Computed values

Q: What does PBE give for Rb3NaMg4F12 in Im-3m?
A: The unit cell volume is 546.4 Å³ and the number of formula units Z is 2.

Q: What does LDA give for In2BiTe in R-3m?
A: The unit cell volume (hexagonal axes, 12 atoms) is 345.6 Å³.

Task: estimate the rVV10 result for InAl2Te3 in C2/m.
Answer: unit cell volume (Z = 4) 806.3 Å³ and volume per atom 33.60 Å³

Task: estimate the r2SCAN+rVV10 result for LaAu in P6_3/mmc.
Answer: unit cell volume (Z = 2) 119.4 Å³

Task: estimate the CHGNet 0.3.0+D3(BJ) (machine-learned potential) result for RbSc5Te4Se4 in Cm.
Answer: unit cell volume (Z = 2) 755.8 Å³

Q: What does PBEsol give for palladium ditelluride in P-3m1?
A: The unit cell volume (Z = 1) is 71.68 Å³ and the volume per atom is 23.89 Å³.

Q: What does SevenNet-l3i5 (machine-learned potential) give for IrPdNi2Si2 in P4mm?
A: The unit cell volume is 76.19 Å³ and the number of formula units Z is 1.

Q: What does PBE+U give for Cs2AuMnF6 in Fm-3m?
A: The unit cell volume is 718.4 Å³, the number of atoms in the cell is 40 and the volume per atom is 17.96 Å³.